Simulation summary

* Sr2Sn2VO6 (Cmce): r2SCAN magnetic moment 0.01 μB per formula unit
* Au₂Ti (I4/mmm, tetragonal): HISS (remark: other calculations of this phase find no net moment) magnetic moment 1.02 μB per formula unit
* SnZr₄Si₃ (P2₁/m, monoclinic): r2SCAN magnetic moment 0.00 μB per formula unit
* Ti₃AlN₂ MAX phase: r2SCAN magnetic moment 0.00 μB per formula unit
* rock-salt GaTe (Fm-3m): r2SCAN magnetic moment 0.00 μB per formula unit
* Sn₂Be₂As₃P (C2, monoclinic): r2SCAN magnetic moment 0.00 μB per formula unit
* PdGd (Cmcm, orthorhombic): PBEsol (remark: in its own antiferromagnetic order) magnetic moment 0.00 μB per formula unit
* Fe₃Y (R3̄m, rhombohedral): optB86b-vdW magnetic moment 5.17 μB per formula unit
* Sr2MgHfO5 (Ima2): HSEsol magnetic moment 0.00 μB per formula unit
* MnLaGeO₅ (P1̄, triclinic): r2SCAN+U magnetic moment 0.00 μB per formula unit
* CoFeCrSi (F4̄3m, cubic): PBEsol magnetic moment 3.00 μB per formula unit
* LuCl3 (Immm): PBE magnetic moment 0.00 μB per formula unit
* Nd₃NaGeS₇ (P6₃, hexagonal): HSE06 (remark: 4f moments left out) magnetic moment 0.00 μB per formula unit
* CaCs₂I₄ (I4/mmm, tetragonal): r2SCAN magnetic moment 0.00 μB per formula unit
* CrAg5 (Cmmm): AM05 (remark: another spin order may be lower) magnetic moment 4.32 μB per formula unit
* L12 PtNi3 (Pm-3m): LDA magnetic moment 2.09 μB per formula unit
* NdTeCl (P4/nmm): PBEsol+U+SOC (remark: other calculations of this phase find no net moment) magnetic moment 2.96 μB per formula unit
* GaZn₂IrNb₂ (Cmcm, orthorhombic): r2SCAN magnetic moment 0.00 μB per formula unit
* NbVSe₄ (Cmmm, orthorhombic): PBEsol (remark: another spin order may be lower) magnetic moment 0.51 μB per formula unit
* PdLi₂O₃ (C2/m, monoclinic): r2SCAN magnetic moment 0.00 μB per formula unit
* Fe₂SrBaO₆ (Fm3̄m, cubic): HSE06 (remark: another spin order may be lower) magnetic moment 8.0 μB per formula unit
* FeKO₃ (Pm3̄m, cubic): PBEsol magnetic moment 3.91 μB per formula unit
* Eu4HgSnS6 (P-3m1): r2SCAN (remark: another spin order may be lower) magnetic moment 28.00 μB per formula unit
* MoBi₂O₆ (Fmm2, orthorhombic): HSE06 magnetic moment 0.00 μB per formula unit